First-principles data

r²SCAN+U+rVV10 predicts that tetragonal Rb2WOCl5 (I4mm) has an electron DOS effective mass of 4.8 m0, an effective density of states for electrons at T = 300 K of 2.6e+20 cm⁻³, a CB1–CB2 separation within the CBM spin channel of 0.02 eV, an effective mass (holes) of 9.2 m0, a hole density-of-states effective mass of 7.2 m0 and an effective density of states at the valence band edge at 300 K of 4.9e+20 cm⁻³. DFT-PBEsol gives orthorhombic Hf2Nb2N3 (Imm2) a ΔHf of -1.40 eV atom⁻¹.